Simulation summary

A15 Zr3Au in Pm-3n
functional: DFT-r2SCAN
shear modulus: 56 GPa
Young's modulus: 145 GPa

trigonal Rh12Y2Si7 in P-3
functional: DFT-r2SCAN
shear modulus: 94.0 GPa
Young's modulus: 245 GPa
Poisson ratio: 0.30
density: 8.63 g/cm³
hydrostatic bulk modulus: 206 GPa
universal anisotropy index: 0.34

monoclinic Ba8N2S in C2/m
functional: r2SCAN+rVV10
shear modulus: 3.8 GPa
Young's modulus: 9.9 GPa
Poisson ratio: 0.31
density: 3.39 g/cm³
hydrostatic bulk modulus: 8.6 GPa
universal anisotropy index: 1.7

hexagonal Ga2Ag3Sr in P6/mmm
functional: DFT-r2SCAN
shear modulus: 21.4 GPa
Young's modulus: 57.9 GPa
Poisson ratio: 0.36
density: 7.31 g/cm³
hydrostatic bulk modulus: 66.8 GPa
universal anisotropy index: 0.70

triclinic Ti7Fe9O24 in P1
functional: r2SCAN+U
shear modulus: 56 GPa
Young's modulus: 154 GPa

orthorhombic CoVHf in Amm2
functional: DFT-r2SCAN
shear modulus: 56.3 GPa
Young's modulus: 151 GPa
Poisson ratio: 0.34
density: 10.8 g/cm³
hydrostatic bulk modulus: 160 GPa
universal anisotropy index: 0.24

orthorhombic Nb3C2 in Fddd
functional: DFT-r2SCAN
shear modulus: 120 GPa
Young's modulus: 307 GPa

monoclinic MoHfCa2O6 in P21/c
functional: r2SCAN+U
shear modulus: 90.9 GPa
Young's modulus: 232 GPa
Poisson ratio: 0.28
density: 6.05 g/cm³
hydrostatic bulk modulus: 174 GPa
universal anisotropy index: 0.30